DFT results

r²SCAN run on AgGeLa₃S₇ (space group P6₃, No. 173) finished: Fröhlich polaron constant α of conduction electrons = 1.87, electron polaron binding energy = 61 meV, electron polaron mass = 1.5 m_e, dimensionless Fröhlich hole–phonon coupling constant = 2.04, binding energy of the hole polaron = 67 meV, hole-polaron mass m_pol = 1.9 m_e
HSE06 run on BeN₂SrZn (space group Fmmm, No. 69) finished: theoretical VBM–CBM gap = 2.65 eV